hauerite (MnS2); r²SCAN; spin magnetic moment μ_S on the manganese atom: 4.28 μ_B; vs lab value: ordered moment 5 μB (for Mn, 4.2 K)
tetragonal MnGeP2 in I-42d, no. 122; MS2; spin magnetic moment μ_S on the manganese atom: 3.83 μ_B